Calculated properties

crystal & space group & case & method & result \\
\hline
Mg4HfN4 (magnesium hafnium nitride) & #2 & - & DFT-r2SCAN & total magnetic moment per atom 0.00 μB/atom \\
CuNb3O8 (copper niobium oxide) & #14 & (10-2) surface plane, top layer O, then CuO, from the bulk band edges & DFT-r2SCAN & surface ionization potential (IP) 6.43 eV \\
Mg2Au9Zn & P4/mmm & - & DFT-r2SCAN & Re ε_r at 633 nm wavelength -9.9; imaginary part of the dielectric constant at a wavelength of 633 nm 6.2 \\
K2CaSnSe4 (potassium calcium tin selenide) & #121 & - & r2SCAN+rVV10 & hole effective mass m_h* in the (001) plane 1.0 m0; effective hole mass along the crystallographic c axis 4.0 m0 \\